Within r2SCAN+rVV10, GdScH2Br4 (space group P-6m2) is found to have an energy above the convex hull of 23 meV atom⁻¹, an energy of cohesion of 4.00 eV/atom and a crystal density of 5.19 g/cm3.
K₃Y₂BiS₆ (potassium yttrium bismuth sulfide) (space group C2/m) was studied in r2SCAN+rVV10 shifted to the HSE06 gap, where its zero-frequency electronic refractive index equals 2.31, its ε_inf equals 5.35, its real part of the complex refractive index at 589 nm equals 2.44, its double refraction at long wavelengths equals 0.148, its optical birefringence at 589 nm equals 0.187 and its Abbe's number equals 14.